hexagonal WHfS2Se2 [P-6m2, No. 187] / LDA / volume of the unit cell 119.8 Å³ / number of formula units Z 1
ZrSn2GeO8 [Cmm2] / r²SCAN / volume of the unit cell 279.0 Å³ / number of formula units Z 2
rhombohedral Co3NiSi4 [R3, No. 146] / r²SCAN / volume of the unit cell (hexagonal axes, Z = 3) 255.4 Å³ / volume per atom 10.64 Å³
Sn2Ge5Si [Pm] / PET-OMAD-S (machine-learned potential) / volume of the unit cell 402.1 Å³ / number of formula units Z 2
Ti2WPt [Fm-3m] / PET-OMat-S (machine-learned potential) / volume of the unit cell 250.5 Å³ / number of formula units Z 4
BeAl2Sn2N4 [P3m1] / r²SCAN+rVV10 / volume of the unit cell 118.6 Å³ / number of formula units Z 1
monoclinic DyAg(C2O4)(SO4)·H2O [C2/m, No. 12] / r²SCAN+rVV10 / volume of the unit cell 746.2 Å³ / number of formula units Z 4 / volume per atom 11.66 Å³
GeBiGa3Te7 [P3m1] / rVV10 / volume of the unit cell 360.8 Å³ / number of formula units Z 1
monoclinic PdTaF6 [C2/m, No. 12] / r²SCAN+D3(BJ) / volume of the unit cell 236.7 Å³ / number of formula units Z 2
hexagonal TiAu2Al [P63/mmc, No. 194] / vdW-DF2 / volume of the unit cell (8 atoms) 153.1 Å³
orthorhombic Ca3Rh [Pnma, No. 62] / PBEsol / volume of the unit cell (16 atoms) 452.4 Å³ / volume per atom 28.27 Å³
Al6PAs4Sb [Pmm2] / r²SCAN / volume of the unit cell (Z = 1) 281.5 Å³
tetragonal MnRhCoAl [P42/mmc, No. 131] / r²SCAN / volume of the unit cell (8 atoms) 100.6 Å³ / volume per atom 12.57 Å³
hexagonal Ca2Zn3Al6 [P-62m, No. 189] / r²SCAN / volume of the unit cell 215.8 Å³ / number of formula units Z 1
rhombohedral RuNi [R-3m, No. 166] / PET-OMat-S (machine-learned potential) / volume of the unit cell (hexagonal axes, Z = 3) 74.76 Å³
trigonal AgCuCl6 [P312, No. 149] / SevenNet-l3i5 (machine-learned potential) / volume of the unit cell (Z = 1) 178.4 Å³ / volume per atom 22.30 Å³
ErAuAg4 [F-43m] / PET-OMat-S (machine-learned potential) (remark: not the ground state) / volume of the unit cell 468.2 Å³ / number of atoms in the cell 24
tetragonal CuCo4 [I4/m, No. 87] / PET-OMat-S (machine-learned potential) / volume of the unit cell 110.3 Å³ / number of atoms in the cell 10
triclinic RbSb2S4 [P-1, No. 2] / PET-MAD-S 1.6+D3(BJ) (machine-learned potential) (remark: doubtful: it relaxed to a cell whose proportions differ from the given one's by over 8%) / volume of the unit cell (14 atoms) 374.5 Å³
NiMn2TiO6 [R3] / r²SCAN+U / volume of the unit cell (hexagonal axes) 300.9 Å³ / number of formula units Z 3 / volume per atom 10.03 Å³
tetragonal Rb3O4F [I4/mmm, No. 139] / PBEsol / volume of the unit cell (Z = 2) 317.5 Å³
CrP [P63/mmc] / PBE / volume of the unit cell 49.40 Å³ / number of atoms in the cell 4
tetragonal WGeSi [I4mm, No. 107] / PET-MAD-S 1.6 (machine-learned potential) / volume of the unit cell (Z = 2) 85.05 Å³ / volume per atom 14.18 Å³
zinc-blende AlP [F-43m] / PET-OMat-S (machine-learned potential) / volume of the unit cell (8 atoms) 167.1 Å³